CuGd3GeS7 in P6_3 by r2SCAN meta-GGA → calculated volume deformation potential of the minimum direct band gap -1.07 eV, d ln μ/d ln V of the magnetic moment μ 0.01, bulk modulus B 67.2 GPa